Computed values

| crystal | symmetry | method | result |
|---|---|---|---|
| Cs$_3$Nb$_2$AsSe$_{11}$ | #9 | revPBE | cell volume V 2613 Å³; number of atoms in the cell 68 |
| AlB2-type VB2 | P6/mmm | LDA | cell volume V (3 atoms) 22.70 Å³; volume per atom 7.566 Å³ |
| SrCaSn | #62 | HSE06 | volume of the conventional unit cell 423.1 Å³; number of atoms in the cell 12 |
| cubic antiperovskite Sr$_3$GeO | #221 | BEEF-vdW | unit cell volume 132.8 Å³; number of atoms in the cell 5 |
| MgInAlS$_4$ | #82 | r2SCAN+rVV10 | unit cell volume 330.8 Å³; number of atoms in the cell 14; volume per atom 23.63 Å³ |
| Li$_4$Sr$_4$Bi$_3$Sb | #107 | PET-OMAD-S (machine-learned potential) | unit cell volume 673.8 Å³; number of formula units Z 2 |
| Hg$_2$ZnS$_2$Se | #8 | Stillinger-Weber (force field) | unit cell volume (12 atoms) 290.8 Å³ |
| BaCdPF | #129 | r2SCAN+rVV10 | volume of the unit cell 176.6 Å³; number of atoms in the cell 8; volume per atom 22.08 Å³ |